First-principles data

| Formula | Symmetry | Functional | Result |
|---|---|---|---|
| ordered W0.25Mo0.75B | Imm2 | r²SCAN | unscreened plasma energy of free electrons 5.58 eV; least unscreened plasma energy over polarisations 4.77 eV; plasmonic quality −ε1/ε2 at 633 nm 0.22; sunlight absorbed by an opaque piece 35 %; daylight through a 10 nm film 17 %; width of hyperbolic range 0.00 eV |
| TiGeTe | P4/nmm | r2SCAN+rVV10 | unscreened plasma energy of free electrons 2.94 eV; least unscreened plasma energy over polarisations 1.13 eV; lowest plasmon 18.05 eV; sunlight absorbed by an opaque piece 53 %; daylight through a 10 nm film 26 %; width of hyperbolic range 0.00 eV |